DFT results

Crystal  Symmetry  Case  Functional  Remark  Result
SrZnOSe  P63mc  electrons  r2SCAN + spin-orbit coupling  -  Seebeck coefficient at 300 K (doping 1e+18 per cm³) -305 μV/K; Seebeck coefficient at 300 K (doping 1e+19 per cm³) -130 μV/K; Seebeck coefficient at 300 K (doping 1e+20 per cm³) -36 μV/K
Au4Bi2InSb  I4/mmm, #139  -  r2SCAN+rVV10  -  mean Bader charge (Au) -0.63 e; mean Bader charge (In) 0.76 e; mean Bader charge (Bi) 0.64 e; mean Bader charge (Sb) 0.48 e
Ge4Ni7  Imm2, #44  (100) slab, top layer Ge4Ni7, then Ge4Ni7  r2SCAN  -  tensile surface stress averaged over directions 3.4 N/m
dhcp FeH  P6_3/mmc, #194  -  r2SCAN+rVV10  -  density of states within about 0.2 eV of the Fermi level 0.467 states/eV per atom; spin polarisation near the Fermi level -64.27 %; largest spin moment on one atom 2.620 μB
Mo6Ta2W  C2/m, #12  -  r2SCAN  -  energy of formation -0.1 eV per atom
InLiO8Rh4  F-43m, #216  -  r2SCAN  signs depend on the cell's orientation  Pockels coefficient (r41) -1.47 pm/V
HO4RbSiSr  P2_1, #4  -  r2SCAN + spin-orbit coupling  -  valence spin splitting 1 meV; conduction spin splitting 0.00 meV
CaF5In  C2/c, #15  antisite Ca on the In sublattice (Ca_In)  DD-RSH-CAM  further charges may be stable  transition level above valence band (+1/0) 2.05 eV; transition level below conduction band (+1/0) 9.66 eV; transition level above valence band (0/-1) 4.68 eV; transition level below conduction band (0/-1) 7.03 eV
Ga2Rh3Sc  Cmmm, #65  -  r2SCAN  -  reflectance (450 nm) 45 %; reflectance (550 nm) 45 %; reflectance (633 nm) 47 %; reflectance (650 nm) 47 %
4H-SiC–a-Ca0.9Sc0.1O1.05 interface  -  -  dielectric-dependent PBE0  a learned potential made the glass  calculated insulator gap 4.971 eV
Cu2Ti2Zn  Cmmm, #65  -  r2SCAN  -  states at the Fermi level 0.63 per eV per atom
Mo2Nb2W  Cmcm, #63  -  r2SCAN  -  volume 17 Å³ per atom
ML phosphorene/Al (100) interface  -  -  r2SCAN+rVV10  -  unrelaxed work of separation 0.642 J/m²; spacing 2.58 Å; work function of the contact 4.44 eV; change of vacuum level on adding the sheet 0.188 eV
Y4TeSe3  P63/mmc  -  r2SCAN+rVV10  -  plasma frequency 2.70 eV; rms Fermi velocity 4.28 ×10⁵ m/s; resistivity times mean free path 31.5 ×10⁻¹⁶ Ω m²; lowest plasma frequency 2.01 eV; highest plasma frequency 2.99 eV; resistivity times mean free path along best axis 26.8 ×10⁻¹⁶ Ω m²
AgAsCaSr  F-43m, #216  -  AM05  -  energy of formation -0.7 eV per atom
Au18Ba7La6Mg16Te13  P4/mmm, #123  -  PBEsol  -  density 7.91 g/cm³; energy above competing phases 48 meV/atom; states at Fermi level 0.30 per eV per atom
Au2GaMg3  P4/mmm, #123  -  r2SCAN  -  shear modulus 24.6 GPa; Young's modulus 66.5 GPa; Poisson ratio 0.35; density 8.31 g/cm³; hydrostatic bulk modulus 73.7 GPa; universal anisotropy index 4.9
NiMn3Cl8  C222  -  r2SCAN+U shifted to the HSE06 gap  -  refractive index at long wavelengths 1.81; electronic permittivity 3.28; refractive index at 589 nm 1.84; birefringence at long wavelengths 0.020; birefringence at 589 nm 0.022; Abbe number 36
2-MnP4  -  -  r2SCAN  -  static permittivity 22
Ba2CeNiO5  Cmc21  -  HSE06  -  calculated band gap 3.0 eV
Cl4PdTl2  P4/mmm, #123  -  r2SCAN+rVV10 shifted to the HSE06 gap  -  calculated onset above band gap 1.97 eV; onset of direct absorption at 10 per μm 4.44 eV; direct absorption at 589 nm 0.00 per μm; efficiency of an ideal solar cell 0.5 μm thick by direct absorption 0.9 %
β-(AlxGa1−x)2O3 (x = 0.125)/β-Al0.5In0.25Ga1.25O3 heterojunction, coherently strained to (−201)-oriented β-Ga2O3  -  -  a dielectric-dependent hybrid + spin-orbit coupling  this method failed a lab check: barrier for holes  hole barrier from the first layer into the second -0.160 eV
BeCdSe2  Pmn2_1, #31  -  r2SCAN + spin-orbit coupling  -  valence spin splitting 7 meV; valence spin splitting coefficient α 0.39 eV Å; conduction spin splitting 0.00 meV; conduction spin splitting coefficient α 0.06 eV Å
Pt5Tl  Cmmm  -  r2SCAN  -  lowest optical phonon at the zone centre (negative if imaginary) 67.83 cm⁻¹
Ag2CuTe4V  P-42m, #111  Co dopant on a Cu site (Co_Cu), on 1 of 4 sublattice sites  r2SCAN  -  lattice constant a 6.364 Å; lattice constant c 5.968 Å; mean distance from the doped site to its 4 nearest neighbours 2.513 Å; change in volume per atom -0.177 %
Cl7K3Mn2  I4/mmm, #139  -  r2SCAN+U+rVV10  -  net moment 0.0 μB per atom
AlFe2GaNi2Ti2  P-4m2, #115  -  r2SCAN  -  elastic constant (C11) 304 GPa; elastic constant (C12) 71.6 GPa; elastic constant (C13) 123 GPa; elastic constant (C33) 253 GPa; elastic constant (C44) 116 GPa; elastic constant (C66) 69.2 GPa
monoclinic Ta2Te3 (20-1) grown on tetragonal MgH2 (101)  -  -  r2SCAN+rVV10  this method failed a lab check: work of separation  work of separation 0.24 J/m²
AgMn2AlO4  I-42m  -  PET-OMat-S (machine-learned potential)  not the ground state  elastic constant C44 39.90 GPa; highest zone-centre vibration of the computed cell 687.8 cm⁻¹; Poisson's ratio (Hill average) 0.375
MoNZr  P4/nmm, #129  external pressure of 16 GPa  PBEsol  -  volume 12 Å³ per atom
Mg3Pd4Ti  P4/mmm, #123  -  r2SCAN  -  bulk modulus 104 GPa
AsGeOs2Y  I4mm, #107  -  HSE03  -  lowest optical phonon at the zone centre (negative if imaginary) 113.8 cm⁻¹